When Al4NP2As in P-4m2 is calculated with CAM-B3LYP, the computed E$_{g}$ is 4.55 eV. When a tetragonal Y$_{2}$Ge$_{2}$O$_{7}$(100)/tetragonal TlInTe$_{2}$(110) stack is calculated with r2SCAN+rVV10 with HSE06 band edges, the valence band offset E$_{v}$(Y$_{2}$Ge$_{2}$O$_{7}$) − E$_{v}$(TlInTe$_{2}$) is -3.77 eV and the conduction band offset E$_{c}$(Y$_{2}$Ge$_{2}$O$_{7}$) − E$_{c}$(TlInTe$_{2}$) is 1.14 eV. We ran RPA+ on HSE06's orbitals on vacancy-mediated magnesium diffusion on the indium sublattice in InP (4- charge state) (remark: The guest and the vacancy have formal charges of one sign, so they may repel, and be kept together only by the definition; In r2SCAN a form with the empty site further from the guest, or the host further rearranged, lies up to 0.2 eV below the lowest compact form; this method missed its lab check) and found that its 3D migration barrier is 1.65 eV. When MnMgP$_{2}$O$_{7}$ in #5 (at a temperature of 300 K) is calculated with r2SCAN+U, the C$_{V}$ per unit volume is 2.46 MJ/(m³ K) and the anharmonic phonon linewidth as a percentage of phonon frequency (weighted by heat capacity) is 6.4.